Simulation summary

Q: What does HSE06 give for Y2ZrTaAs2 (space group Immm)?
A: The cell volume is 254.1 Å³, the number of formula units Z is 2 and the volume per atom is 21.17 Å³.

Task: estimate the LDA result for PtGa (space group P63/mmc).
Answer: cell volume 64.84 Å³ and number of atoms in the cell 4

Task: estimate the HSEsol result for Y2Ni6B (space group Fm-3m).
Answer: conventional cell volume (Z = 4) 454.1 Å³

Q: What does MACE-MPA-0 (machine-learned potential) give for Ti6SnPb (space group Amm2)?
A: The cell volume (Z = 2) is 292.1 Å³ and the volume per atom is 18.26 Å³.

Q: What does PBEsol give for Y6BSe3S2 (space group C2/m)?
A: The cell volume (Z = 2) is 517.2 Å³.

Task: estimate the WC result for BeSnSSe (space group P3m1).
Answer: unit cell volume 94.40 Å³, number of atoms in the cell 4 and volume per atom 23.60 Å³

Task: estimate the PBEsol result for CaRu2Al2B (space group P4/mmm).
Answer: unit cell volume 95.46 Å³ and number of formula units Z 1

Task: estimate the r2SCAN result for ZnSnWO6 (space group P-31c).
Answer: cell volume V 201.1 Å³ and number of formula units Z 2